Simulation summary

InAl3N3As (#156) / SCAN+rVV10 / formation enthalpy: -0.73 eV atom⁻¹
YIr2GaSi (#129) / r2SCAN / Y 4d orbital occupancy per atom: 2.0 / yttrium 4d band centre (filled states only, Fermi level at zero): -3.13 eV / Ir 5d orbital occupancy per atom: 8.1 / iridium 5d band centre (filled states only, Fermi level at zero): -3.30 eV / Ga 4s orbital occupancy per atom: 1.1 / gallium 4s band centre (filled states only, Fermi level at zero): -7.27 eV
SnWO5 (#8) / AM05 / cell volume per atom: 14.4 Å³/atom
Sc5Ni2Al4 (Pbam) / r2SCAN / width of the hyperbolic region: 0.00 eV / avg. Im ε_inter for λ from 800 to 2500 nm: 34
Tl2CuMnBr5 (#36) / r2SCAN+U+rVV10 / normalized first moment of the occupied Mn 3d projected density of states about the VBM: -4.80 eV / Br 4p orbital occupancy per atom: 5.5 / normalized first moment of the occupied Br 4p projected density of states about the VBM: -3.52 eV
Li3NiO3 (#58) / r2SCAN+U (remark: the magnetic order is undecided) / magnetization M: 0.14 μB per atom
SrMg3Cu (#11) / r2SCAN / colour parameter L*: 89 / color coordinate a*: 0.00 / CIE 1976 b* coordinate: 2 / chroma (C*ab): 2
Sr3CdBr8 (C222) / HSE06 / calculated Eg^dir: 4.80 eV / bandgap calculated with spin–orbit coupling (SOC): 4.76 eV
rock-salt cobaltous oxide (#225) / HSEsol / calculated E_gap: 3.39 eV
K2CuVS4 (#70), valence-band holes / HSE06 + spin-orbit coupling / 900 K Seebeck coefficient when doped to 1e+18 carriers per cubic centimeter: 787 μV/K / 900 K Seebeck coefficient when doped to 1e+19 carriers per cubic centimeter: 588 μV/K / 900 K Seebeck coefficient when doped to 1e+20 carriers per cubic centimeter: 390 μV/K / 900 K Seebeck coefficient when doped to 1e+21 carriers per cubic centimeter: 196 μV/K
cubic LiAlGe (110) on cubic Cu2O (110) / r2SCAN+rVV10 / shortest film–substrate distance: 1.82 Å
Hf3C2S (#194) / r2SCAN / ρ × λ (worst axis): 43.4 ×10⁻¹⁶ Ω m²
CrSnO2 (P63/mmc), +1.5% biaxial strain in the (11-20) plane, other dimensions held / TASK / calculated E_gap: 0.00 eV
ZnIn4P4S (#160), S 2p level, reference: 2H-TaS2, in space group 194 / r2SCAN / VBM-referenced binding energy (BE): 161.71 eV / core-level shift: 0.90 eV / initial-state contribution to the binding energy shift: 0.52 eV / final-state screening contribution to the chemical shift: 0.38 eV
Heusler Cu2ZrIn / r2SCAN / Drude plasma energy: 5.2 eV / root-mean-square Fermi velocity: 0.73 ×10⁶ m/s / logarithmic average phonon frequency ω_log: 13 meV / Allen–Dynes root-mean-square phonon frequency ω2: 15 meV / Eliashberg function moment 2∫ω α²F(ω) dω: 74 meV² / energy below which phonons contribute 50% of the EPC constant λ: 12 meV
NbVRu4Zn2 (#123), uniaxial strain ε = -0.5% along [110] / optPBE-vdW / average DOS within approximately ±0.2 eV of the Fermi level: 0.640 states/eV per atom / energy difference ΔE with respect to the unstrained lattice: 0.293 meV per atom / σ_uniaxial (tensile > 0): -1.321 GPa
Ag2MnO2(PO4) (C2/m) / r2SCAN+U / density: 5.51 g/cc
In2PSb (R3m), at 6 GPa / r2SCAN+SOC / calculated E_gap: 0.00 eV
KNaGdTaO5 (#129) / r2SCAN (remark: without LO-TO splitting) / maximum zone-center phonon frequency (no LO-TO splitting): 820 1/cm
Zr6ZnBi2 (#189) / anisotropic Eliashberg theory in PBEsol / anisotropic Eliashberg Tc: 0.0 K
HfZnGe (#139) / r2SCAN / Hf–Ge nearest-neighbor distance: 2.67 Å / Zn–Zn nearest-neighbor distance: 2.73 Å
non-crystalline Te0.77Ge0.23 / a learned potential / density: 5.360 g/cc / atom density: 28.078 atoms/nm³ / average number of nearest neighbors per atom: 2.638
C49-TiSi2 contact to Si (001) / r2SCAN / energy per unit interface area: 1.61 J/m2
Fe11Si (#65) / r2SCAN / cell volume per atom: 11.6 Å³/atom
CsCr2OsO6 (#182) / r2SCAN with spin-orbit coupling, self-consistent / self-consistent r2SCAN magnetocrystalline anisotropy constant K: 13.73 MJ/m³ / MAE per magnetic atom (r2SCAN, self-consistent): 4.713 meV
WOF3 (C2/m) / r2SCAN+U+rVV10 / W 5d orbital occupancy per atom: 3.1 / normalized first moment of the occupied W 5d projected density of states about the VBM: -5.79 eV / O 2p orbital occupancy per atom: 4.7 / normalized first moment of the occupied O 2p projected density of states about the VBM: -5.72 eV / F 2p orbital occupancy per atom: 5.5 / normalized first moment of the occupied F 2p projected density of states about the VBM: -5.73 eV
Cs2NiO2 (#139) / r2SCAN+U+rVV10 / Ni quadrupolar coupling constant CQ (absolute value): 0.976 MHz / frequency of the uppermost Ni NQR line: 0.488 MHz / oxygen electric field gradient (Vzz): -0.32 ×10²¹ V/m² / oxygen electric field gradient (EFG) asymmetry parameter: 0.04 / O quadrupolar coupling constant CQ (absolute value): 0.200 MHz / frequency of the uppermost O NQR line: 0.060 MHz
C14H14CoN2O8 (#2) / r2SCAN+rVV10 / isochoric specific heat capacity (298 K): 0.986 J/(g K)
Yb contact to ZnSe (001) / r2SCAN / energy per unit interface area: -3.41 J/m2
Ca5Sb3F (#140) / r2SCAN + spin-orbit coupling (remark: The undoped crystal's own electrons and holes change the coefficient by 10 μV/K or more up to 10¹⁹ per cm³ at 900 K, and the second set's often at heavier doping and lower temperature too. Those values hang on the gap, and on giving electrons and holes the same relaxation time. r2SCAN usually makes a gap too narrow. HSE06 gives these bands a gap of 0.81 eV) / undoped Seebeck coefficient at 600 K in the density-of-states scattering model: 483 μV/K / undoped Seebeck coefficient at 900 K in the density-of-states scattering model: 320 μV/K
YIn6HfO12 (#148) / r2SCAN / formation enthalpy: -2.25 eV atom⁻¹
LiInAs2O7 (C2) / r2SCAN / cell volume per atom: 12.7 Å³/atom